DFT-HSE06 predicts that Au₂CuIn (Pmmn) (remark: doubtful: it includes the strain energy of another functional's geometry) has a formation energy of -0.15 eV/atom.
DFT-r2SCAN gives NiIrSn₄ (P4/mmm) a colour CIELAB (L*) of 79, a colour CIELAB (a*) of -3, a colour CIELAB (b*) of 0.00 and a colour CIELAB (C*) of 3.
DFT-HSE06 predicts that CuAsSe (Pbcn) has a calculated band gap of 0.63 eV.
r²SCAN+rVV10 with HSE06 band edges predicts that Tl(0001) on CaWO4(112) (scheelite structure) has an electron barrier of 0.93 eV.